Calculated properties

Crystal  Space group  Case  Functional  Remark  Result  experimental value
LaCoAl4  Pmma  -  r²SCAN with the coupling to phonons  -  Sommerfeld coefficient γ (r2SCAN, SOC-corrected where applicable) 3.01 mJ/(mol K²)  -
monoclinic PuO2(IO3)2  P2_1/c  -  r²SCAN+rVV10  -  theoretical minimum vertical gap between the valence and conduction bands 1.50 eV; theoretical SOC-corrected band gap 1.40 eV  -
wurtzite GaN  -  Zr_i diffusion, q = +4  RPA+ on HSE06's orbitals  In r2SCAN a form with the displaced host atom further from the guest, or the host further rearranged, lies up to 0.2 eV below the lowest compact form; this method missed its lab check  energy barrier for diffusion within the (0 0 1) plane 1.54 eV  -
orthorhombic K2TlPO4  Imm2  +1.5% (001) biaxial strain  HSE06+BSE  -  exciton binding energy (lowest direct state) 1.014 eV; lowest bright exciton energy 4.059 eV; n at 589 nm including e–h interaction 1.927  -
monoclinic Sr8Mn2FeN8  C2/m  -  r2SCAN  -  Bader volume averaged over Sr sites 19.0 Å3; Bader volume averaged over Mn sites 14.9 Å3; Bader volume averaged over Fe sites 29.9 Å3; Bader volume averaged over N sites 18.5 Å3  -
orthorhombic InAl5Sb6  C222  -  PBEsol  -  Voigt–Reuss–Hill shear modulus 27.16 GPa; VRH Young's modulus 69.37 GPa; VRH Poisson's ratio 0.277; HV (empirical estimate) 4.102 GPa; longitudinal wave speed cL in a polycrystal 4.423 km s⁻¹  -
beta-RbMnCl3·2H2O  -  -  r²SCAN+U  -  energy offset ΔE to the next same-spin valence band 0.13 eV  -
1T-PdSe2  P-3m1  under +1.5% shear between [0001] and [1-100]  HISS  -  lowest ω_opt(Γ) (< 0 if imaginary) 161.3 cm-1  -
amorphous silicon yttrium tantalum oxide (Y/(Si+Y+Ta) = 0.36, Ta/(Si+Y+Ta) = 0.16)  -  -  a learned potential  -  density 4.283 g/cc; atom density 71.358 atoms/nm³; average cation coordination number 5.183  -
tetragonal CrGeVO6  P4_2nm  temperature: 600 K  r²SCAN+U  -  size of cubic forces relative to harmonic forces in per cent for classical thermal motion 19; four-phonon percentage of the total scattering rate of heat-carrying phonons 11; percentage contribution of tunneling to thermal conductivity 23  -
ilmenite MgTiO3  -  uniaxial [1-100] strain of -1.2%  AM05  -  theoretical direct band gap 3.626 eV  unstrained MgTiO3 (R-3): band gap = 3.7 eV (298 K)
SrGeS3  C2/m  -  r²SCAN and r²SCAN+rVV10  -  static dielectric constant 11.1  -
monoclinic ZrSnSe2Te2  C2/m  -  optB88-vdW  -  theoretical Eg 0.00 eV  -
tetragonal K4H3F  I4/mmm  at 6 GPa  r2SCAN  -  (V − V0)/V0 -19.22 %  -
cubic U2Co21B6  Fm-3m  Al as a dilute alloying solute  r2SCAN  it replaces Co  dissolution energy at saturation 0.04 eV; ΔV on adding the solute 1.4 Å³ per solute atom  -
tetragonal B2CS  I-42d  C antisite on the B site  HSE06  -  ε(-1/+1) − Ev 1.64 eV; Ec − ε(-1/+1) 0.58 eV  -